First-principles data

Q: What does HSE06 hybrid DFT give for a (100) slab of potassium gallium telluride (K$_3$GaTe$_3$) in P2$_1$/c (terminated by KTe over K, from the bulk band edges)?
A: The surface IP is 4.44 eV.